First-principles data

[rev-vdW-DF2] LaY3Ag2 (P4/mmm, no. 123): average DOS within approximately ±0.2 eV of the Fermi level = 1.143 states/eV per atom
[PBEsol] RhCuAl3 (I4mm, no. 107): average DOS within approximately ±0.2 eV of the Fermi level = 0.334 states/eV per atom, Hill shear modulus = 43.12 GPa, E_Hill = 116.8 GPa, C11 = 214.0 GPa, C12 = 88.52 GPa, C13 = 120.5 GPa
[LDA] TaSSe, sheet, uniaxially strained by +3% along a shortest lattice vector: average DOS within approximately ±0.2 eV of the Fermi level = 0.796 states/eV per atom, elastic strain energy = 8.226 meV per atom, uniaxial membrane stress (negative in compression) = 2.763 N/m
[r²SCAN+rVV10] AgPtAu6 (I4/mmm): average DOS within approximately ±0.2 eV of the Fermi level = 0.306 states/eV per atom